DFT results

PBEsol run on orthorhombic SnGe₂Si₅ in Pmm2, No. 25 finished: minimum optical phonon frequency ω_min at the Γ point (imaginary modes negative) = 66.82 1/cm